Computed values

[r2SCAN meta-GGA] Y2InGe2 [#127]: energy given off on taking up solid Al = 0.24 eV per Al atom, mass that the first step takes up as Al = 4.1 %